First-principles data

At the r²SCAN level, TaIrB [Pnma] shows a cell volume V of 149.8 Å³ and a number of formula units Z of 4.
At the r²SCAN level, Mg3Cu2Zn9 [Immm] shows a cell volume V of 428.7 Å³ and a number of formula units Z of 2.